DFT (PBEsol) predicts that BaSrSn2S4 (P2/m) has a conventional cell volume of 214.1 Å³, a number of formula units Z of 1 and a volume per atom of 26.77 Å³.

DFT (PBEsol) gives Ba4MgIn (P4/mmm) a conventional cell volume of 271.4 Å³ and a number of atoms in the cell of 6.